{"compound": "hexagonal radium titanium oxide RaTiO3", "space_group": "P63/mmc", "system": "(10-12) surface", "method": "r2SCAN+rVV10", "E_surf [J/m²]": 1.33}
{"compound": "trigonal K2BaMgP2O8", "space_group": "P-3m1", "system": "(11-20) surface", "method": "r2SCAN", "E_surf [J/m²]": 0.80}
{"compound": "rhombohedral indium gold cobalt antimonide In2AuCoSb2", "space_group": "R-3m", "system": "(11-20) surface, 8.9 Å thick film", "method": "TM", "remark": "doubtful: it includes the strain energy of another functional's geometry", "E_surf [J/m²]": 0.91}
{"compound": "rhombohedral barium palladium germanide BaPdGe2", "space_group": "R-3m", "system": "(11-20) surface, 8.6 Å thick film", "method": "HSE03+SOC", "remark": "doubtful: it includes the strain energy of another functional's geometry", "E_surf [J/m²]": 0.68}
{"compound": "BaCa2(CO3)2F2", "space_group": "Cmcm", "system": "(110) surface, ending in half a plane of Ba over 2 O", "method": "r2SCAN", "E_surf [J/m²]": 0.54}
{"compound": "tetragonal osmium boride OsB", "space_group": "I41md", "system": "(001) surface", "method": "r2SCAN", "E_surf [J/m²]": 2.79}
{"compound": "tetragonal titanium rhodium silicide Ti2RhSi2", "space_group": "P4/mbm", "system": "(100) surface, 12.2 Å thick film", "method": "vdW-DF3-opt1", "remark": "doubtful: it includes the strain energy of another functional's geometry", "E_surf [J/m²]": 2.47}
{"compound": "CdZn2Te3", "space_group": "Cc", "system": "(101) surface", "method": "r2SCAN", "E_surf [J/m²]": 0.30}
{"compound": "orthorhombic cesium molybdenum oxide CsMo2O6", "space_group": "Cmmm", "system": "(101) surface", "method": "r2SCAN", "E_surf [J/m²]": 0.54}
{"compound": "wolframite TaInO4", "system": "(010) surface", "method": "r2SCAN", "E_surf [J/m²]": 0.97}
{"compound": "tetragonal TiZnAl2 intermetallic", "space_group": "P4/mmm", "system": "(101) surface", "method": "r2SCAN+rVV10", "E_surf [J/m²]": 2.07}
{"compound": "tetragonal ordered Nb2W2.5Mo0.5", "space_group": "P4/mmm", "system": "(110) surface, 9.0 Å thick film", "method": "r2SCAN", "E_surf [J/m²]": 2.98}
{"compound": "monoclinic cadmium mercury telluride Cd2HgTe3", "space_group": "Cc", "system": "(010) surface, 20.7 Å thick film", "method": "mBEEF", "remark": "doubtful: it includes the strain energy of another functional's geometry", "E_surf [J/m²]": 0.17}
{"compound": "monoclinic ClO2PF6", "space_group": "C2/c", "system": "(111) surface", "method": "r2SCAN+rVV10", "remark": "perhaps lowered by a distortion", "E_surf [J/m²]": 0.30}
{"compound": "CsRbSc2O4", "space_group": "Pc", "system": "(011) surface", "method": "r2SCAN+rVV10", "remark": "may be polar", "E_surf [J/m²]": 1.00}
{"compound": "triclinic PdAg4Au7 intermetallic", "space_group": "P-1", "system": "(1-21) surface", "method": "r2SCAN", "E_surf [J/m²]": 0.94}
{"compound": "monoclinic vanadium telluride V2Te9", "space_group": "C2/c", "system": "(010) surface, terminated by 3 Te over 2 Te", "method": "r2SCAN+rVV10", "E_surf [J/m²]": 0.17}
{"compound": "tetragonal Al2In4AgLi5Te12", "space_group": "I-4", "system": "(110) surface", "method": "r2SCAN", "remark": "perhaps lowered by a distortion", "E_surf [J/m²]": 0.38}
{"compound": "hexagonal vanadium indium aluminum carbide V4InAlC2", "space_group": "P-6m2", "system": "(11-20) surface, 4.4 Å thick film", "method": "r2SCAN+D3(BJ)-ATM", "E_surf [J/m²]": 2.67}
{"compound": "hexagonal YMgIn intermetallic", "space_group": "P-62m", "system": "(30-31) surface", "method": "r2SCAN", "E_surf [J/m²]": 1.20}
{"compound": "monoclinic LaTaO4", "space_group": "P21/c", "system": "(001) surface", "method": "r2SCAN", "E_surf [J/m²]": 1.01}
{"compound": "La2(HPO3)3·H2O", "space_group": "C2/c", "system": "(001) surface, ending in H over O", "method": "r2SCAN", "E_surf [J/m²]": 0.35}
{"compound": "orthorhombic mercury beryllium sulfide HgBeS2", "space_group": "Pna21", "system": "(100) surface, terminated by S over Hg", "method": "r2SCAN", "E_surf [J/m²]": 0.36}
{"compound": "monoclinic strontium ruthenium oxide Sr2Ru3O8", "space_group": "C2/m", "system": "(31-1) surface", "method": "r2SCAN", "E_surf [J/m²]": 0.93}
{"compound": "orthorhombic Pt5Cd4In8 intermetallic", "space_group": "Amm2", "system": "(071) surface", "method": "r2SCAN", "E_surf [J/m²]": 0.79}
{"compound": "AgRuO3", "space_group": "R-3", "system": "(01-12) surface, ending in O over O", "method": "r2SCAN", "E_surf [J/m²]": 0.79}
{"compound": "PtPd3Ag2", "space_group": "P21/m", "system": "(001) surface, 8.4 Å film", "method": "HSE06", "remark": "doubtful: it includes the strain energy of another functional's geometry", "E_surf [J/m²]": 1.27}
{"compound": "BaCaH4", "space_group": "P21/c", "system": "(010) surface", "method": "r2SCAN", "E_surf [J/m²]": 0.42}
{"compound": "TeSeO4", "space_group": "P21", "system": "(001) surface", "method": "r2SCAN+rVV10", "E_surf [J/m²]": 0.47}
{"compound": "ramsdellite TiO2", "space_group": "Pnma", "system": "(101) surface", "method": "r2SCAN+rVV10", "E_surf [J/m²]": 0.85, "observed": "TiO2 (rutile, P42/mnm): mean surface energy 2.2 J/m² (calorimetry)"}
{"compound": "rhombohedral LaAlO3", "space_group": "R-3c", "system": "(11-20) surface", "method": "r2SCAN", "E_surf [J/m²]": 1.51}
{"compound": "HfZr2TiO8", "space_group": "Imm2", "system": "(100) surface, 10.1 Å film", "method": "HSE06", "remark": "doubtful: it includes the strain energy of another functional's geometry", "E_surf [J/m²]": 1.03}